Simulation summary

1. Na2PbGeCl6 (R3): HSE06 theoretical direct gap Eg,dir 4.637 eV